According to GGA-PBEsol, C2 Nb1 Si1 [P3m1] has a cell volume of 96.77 Å³ and a number of formula units Z of 2.
According to GGA-PBEsol, Ba1 Ca1 O6 Ti1 Zr1 [F-43m] has a unit cell volume (40 atoms) of 521.6 Å³ and a volume per atom of 13.04 Å³.
According to r²SCAN+U, Ba2 Cr1 F6 [P-1] has a conventional cell volume of 277.9 Å³ and a number of atoms in the cell of 18.
According to r²SCAN, Ag1 Al1 Ni2 O4 [I-42m] has a cell volume V of 186.0 Å³ and a number of atoms in the cell of 16.